compound	symmetry	system	method	calculated bandgap energy [eV]	experimental value
Mg4ZnS5	#160	ε_[11-20] = -1.5%, uniaxial	GW (G₀W₀@r2SCAN)	4.43	-
Ga4SnBi2Se	#121	constrained to the Ga4SnSb2Se lattice	PBEsol	0.00	-
GdFe2	#227	-	PBEsol	0.00	-
RbCuScTe3	#63	-	r2SCAN+rVV10	0.00	-
SrCoSc2S6	#193	-	r2SCAN	0.27	-
IrAuS4	#10	(001) plane strained biaxially by +2.25%	HSE06	1.25	-
AcAs	Fm-3m	-	HSE06	0.42	-
SrLaMnAlO6	#216	-	HSE06	3.12	-
Lu2TeS2	#166	-	rev-vdW-DF2	1.57	-
LiCdScCl6	P-31c	-	HSE06	5.21	-
(111) WMo surface	#227	14.5 Å thin film	LDA	0.00	-
Ca2Pd4SbAs3	#115	-	HSE06	0.00	-
C14H8N2O2	#14	-	r2SCAN+rVV10	2.65	-
Cd30SnSe24S8	P-43m	-	HSE06	1.36	-
Ag4Au2TaNbSe7S	#6	-	HSE06	2.03	-
HfTi3CN2	P1	-2.4% uniaxial strain along [100], other dimensions held	HSE06	0.00	-
Ni5Zn2Sn	#139	-	HSE06	0.00	-
TaV5Mo2	I4/mmm	-	r2SCAN	0.00	-
β-Li3Sb	-	-	HSE06	1.19	band gap 1.25 eV (β)
TiPdAg2	#59	-	HSE06	0.00	-
Co3(PO4)2·H2O	P21/c	-	HSE06	4.54	-
TaSi	I41/amd	on the lattice of TaAl	MS2	0.00	-
Zr2Si	#140	-	r2SCAN	0.00	band gap 0 eV (tetragonal, metallic, no gap)
HfCoGa5	P4/mmm	-	HSE06	0.00	-